Simulation summary

Compound  Space group  Case  Functional  Remark  Result
Sc2Fe2Ga2C  C2/m  -  r2SCAN  -  C$_{46}$ -7.8 GPa
SiS$_{2}$ (silicon disulfide)  Pna2$_{1}$, orthorhombic  -  r2SCAN  -  calculated direct gap E$_{g}$^dir 3.63 eV
Ca$_{2}$Zn$_{2}$Sb$_{2}$O  P6$_{3}$/mmc, hexagonal  -  HSE06  -  calculated electronic band gap 1.07 eV
NaTl3Zn2F8  P-3m1  -  r2SCAN  -  F 2p PDOS per atom integrated over occupied states 5.7; centroid of the occupied F 2p PDOS (E$_{VBM}$ = 0) -2.41 eV
La$_{2}$CuFeO$_{6}$  R$\bar{3}$, rhombohedral  element: Cu  PBEsol+U+V  -  average Hubbard interaction ⟨U⟩ by the linear-response (LR) method 9.34 eV; linear-response inter-site V averaged over the ligands 1.10 eV; fraction of d character at the top of the valence band in PBEsol+U+V 14 %
NdMoO$_{4}$Br  P$\bar{1}$, triclinic  oxygen-site vacancy (V$_{O}$), on the 2i (0.18, 0.51, 0.46) site  r2SCAN with HSE06 band edges  4f levels left out  (+2/+1) level relative to the valence band maximum 1.47 eV; (+1/0) level relative to the valence band maximum 2.46 eV; (0/-1) level relative to the valence band maximum 2.85 eV; (0/-1) level's depth below the conduction band minimum 0.22 eV
ordered Cd$_{0.75}$Zn$_{0.25}$Te  P$\bar{4}$3m, cubic  tellurium on the zinc site (Te$_{Zn}$)  HSE06  -  zero-phonon energy for electron capture at a centre of charge +1 1.29 eV; reorganization energy for electron capture by the q = +1 defect 0.47 eV; mean phonon energy of the q → q − 1 electron-capture transition with q = +1 15 meV; classical activation energy for non-radiative electron capture by a centre of charge +1 0.36 eV; luminescence band maximum for radiative capture of an electron by the defect with charge +1 0.82 eV; emission linewidth at 300 K for electron capture by the +1 charge state 0.37 eV
Sc$_{4}$PS$_{3}$  Cmmm, orthorhombic  -  r2SCAN  -  C$_{11}$ 181 GPa; C$_{12}$ 34.1 GPa; C$_{13}$ 89.0 GPa; C$_{22}$ 236 GPa; C$_{23}$ 36.7 GPa; C$_{33}$ 184 GPa
crystalline V$_{3}$MoN$_{4}$ in contact with amorphous Al$_{2}$O$_{3}$, interfacial oxygen 2 nm⁻²  -  -  r2SCAN with HSE06 band edges  a learned potential made the glass; doubtful  Φ$_{Bp}$ 3.744 eV
CuC$_{10}$N$_{2}$H$_{8}$Br$_{4}$  P$\bar{1}$, triclinic  -  r2SCAN+rVV10  -  onset of opposite-spin states below the top of the valence band 0.64 eV; conduction band edge splitting ΔE$_{c}$ between spin channels 1.38 eV
Mg4NiIn  Immm  -  r2SCAN  -  incompressibility 49 GPa
CeBa2F8  C2/m  -  r2SCAN  -  calculated electronic band gap 2.27 eV